First-principles data

compound	functional	energy from the start [eV]
Si: silicon with 2 C added and 4 Si removed, in charge state −2, structure 6be039	PBEsol	0.89